Computed values

Crystal; Symmetry; Case; Method; Average DOS within approximately ±0.2 eV of the Fermi level [states/eV per atom]; Mean magnitude of the group velocity on the Fermi surface [10⁵ m/s]
Mo; Im-3m; at 7.5 GPa; r2SCAN; 0.559; 8.453